Computed values

Formula  Space group  System  Functional  Remark  Result
beta-silicon nitride  P6_3/m  Si-on-N antisite defect complexed with a P-on-Si substitution (SiN–PSi)  r²SCAN  P_Si–Si_N(-1) can rearrange into a lower defect; P_Si–Si_N(-2) can rearrange into a lower defect; P_Si–Si_N can rearrange into a lower defect  transition level above valence band (-1/-2) 4.30 eV
lanthanum diselenide  P2_1/c  Br-on-Se substitution (BrSe), 4e site (0.13, 0.74, 0.13)  r²SCAN+rVV10 with HSE06 band edges  further charges may be stable  transition level above valence band (+1/0) 0.67 eV; transition level below conduction band (+1/0) 0.01 eV
scandium(III) sulfide  P-1  Al-on-Sc substitution (AlSc), 2i position, fractional coordinates 0.33, 0.84, 0.48  HSE06  -  transition level above valence band (+2/0) 0.11 eV; transition level below conduction band (+2/0) 2.12 eV
Suzuki phase Na6CdCl8  -  Na-on-Cd antisite defect (NaCd)  HSE06  further charges may be stable  transition level above valence band (0/-1) 0.63 eV; transition level below conduction band (0/-1) 4.97 eV
CaAgBi  P63mc  C on Bi's site  HSE06  -  transition level above valence band (0/-1) 0.00 eV; transition level below conduction band (0/-1) 0.13 eV
silver metagermanate  P2_12_12_1  C-on-O substitution (CO), 4a position with (x, y, z) = (0.19, 0.64, 0.71)  r²SCAN with HSE06 band edges  -  transition level above valence band (+2/+1) 0.41 eV; transition level below conduction band (+2/+1) 0.90 eV; transition level above valence band (+1/0) 0.71 eV; transition level below conduction band (+1/0) 0.60 eV
β-PbO  Pbcm  Tl on Pb's site  r²SCAN+rVV10 with HSE06 band edges  -  transition level above valence band (0/-1) 0.94 eV; transition level below conduction band (0/-1) 2.02 eV
BaCa(CO3)2  P21/m  Ca on Ba's site  r²SCAN with HSE06 band edges  -  transition level above valence band (+1/0) 1.09 eV; transition level below conduction band (+1/0) 5.63 eV; transition level above valence band (0/-2) 5.54 eV; transition level below conduction band (0/-2) 1.18 eV
lithium hexafluoroarsenate  R-3  O-on-F substitution (OF)  HSE06  -  transition level above valence band (+1/0) 1.95 eV; transition level below conduction band (+1/0) 6.43 eV; transition level above valence band (0/-1) 4.95 eV; transition level below conduction band (0/-1) 3.42 eV
m-zirconia  -  Mg-on-Zr substitution complexed with a C-on-O substitution (MgZr–CO)  r²SCAN  -  transition level above valence band (+4/+2) 1.70 eV; transition level above valence band (+2/0) 2.71 eV; transition level above valence band (0/-2) 2.91 eV; transition level above valence band (-2/-4) 2.99 eV
MgHgTe2  I-42d  Hg vacancy (VHg)  r²SCAN+rVV10 with HSE06 band edges  further charges may be stable  transition level above valence band (+2/0) 0.25 eV; transition level below conduction band (+2/0) 1.38 eV; transition level above valence band (-1/-2) 0.67 eV; transition level below conduction band (-1/-2) 0.96 eV
tilasite (CaMg(AsO4)F)  -  Mn-on-Mg substitution (MnMg)  DD-RSH-CAM  -  transition level above valence band (+3/+2) 1.15 eV; transition level below conduction band (+3/+2) 7.68 eV; transition level above valence band (+2/+1) 1.50 eV; transition level below conduction band (+2/+1) 7.33 eV; transition level above valence band (+1/0) 3.62 eV; transition level below conduction band (+1/0) 5.22 eV
silicon  -  substitutional Ce (CeSi)  r²SCAN with HSE06 band edges  -  transition level above valence band (0/-1) 0.90 eV; transition level below conduction band (0/-1) 0.24 eV
beta-magnesium pyrovanadate  -  vanadium interstitial  r²SCAN with HSE06 band edges  further charges may be stable  transition level above valence band (+5/+4) 1.10 eV; transition level below conduction band (+5/+4) 3.22 eV; transition level above valence band (+4/+3) 1.65 eV; transition level below conduction band (+4/+3) 2.67 eV; transition level above valence band (+3/+2) 2.12 eV; transition level below conduction band (+3/+2) 2.19 eV
LiInMo3O8  P3m1  Nb-on-Mo substitution (NbMo)  r²SCAN with HSE06 band edges  -  transition level above valence band (+1/0) 0.91 eV; transition level below conduction band (+1/0) 1.78 eV; transition level above valence band (0/-1) 1.58 eV; transition level below conduction band (0/-1) 1.11 eV
strontium thiocyanate  C2/c  N vacancy (VN)  HSE06  -  transition level above valence band (+1/0) 2.21 eV; transition level below conduction band (+1/0) 2.80 eV; transition level above valence band (0/-2) 3.54 eV; transition level below conduction band (0/-2) 1.47 eV; transition level above valence band (-2/-3) 4.79 eV; transition level below conduction band (-2/-3) 0.22 eV
Sr3CaO4  Cmmm  Sr vacancy, site 2a at 0 0 0  HSE06  further charges may be stable  transition level above valence band (-1/-2) 0.68 eV; transition level below conduction band (-1/-2) 4.13 eV
MgAl2SiN4  I-42m  B on Si's site  r²SCAN with HSE06 band edges  further charges may be stable  transition level above valence band (0/-1) 1.73 eV; transition level below conduction band (0/-1) 2.75 eV
amorphous Al2O3  -  C on O's site, mean over sites  HSE06  this method failed its lab check; a learned potential made the glass  transition level above valence band (+2/-1) 2.92 eV; transition level below conduction band (+2/-1) 2.55 eV
spinel magnesium scandium selenide  Fd-3m  H interstitial (H_{i})  DD-RSH-CAM  -  transition level above valence band (+1/-1) 1.92 eV; transition level below conduction band (+1/-1) 0.56 eV
I-copper tungsten sulfide  -  S interstitial (S_{i})  DD-RSH-CAM  -  transition level above valence band (+1/0) 0.51 eV; transition level below conduction band (+1/0) 2.29 eV; transition level above valence band (0/-1) 2.61 eV; transition level below conduction band (0/-1) 0.19 eV
BaGa2Si2O8  C2/c  Si vacancy, site 8f at 0.08 0.36 0.52  r²SCAN with HSE06 band edges  further charges may be stable  transition level above valence band (+2/+1) 1.41 eV; transition level below conduction band (+2/+1) 4.59 eV; transition level above valence band (+1/0) 2.30 eV; transition level below conduction band (+1/0) 3.70 eV; transition level above valence band (0/-2) 3.12 eV; transition level below conduction band (0/-2) 2.88 eV
Ca6SnO8  Fm-3m  Ca interstitial (Ca_{i})  r²SCAN with HSE06 band edges  further charges may be stable  transition level above valence band (+2/0) 4.25 eV; transition level below conduction band (+2/0) 0.65 eV
Hf2ON2  P1  C-on-O substitution (CO), 1a position with (x, y, z) = (0.24, 0.78, 0.74)  r²SCAN with HSE06 band edges  further charges may be stable  transition level above valence band (0/-1) 0.62 eV; transition level below conduction band (0/-1) 2.53 eV; transition level above valence band (-1/-2) 1.23 eV; transition level below conduction band (-1/-2) 1.93 eV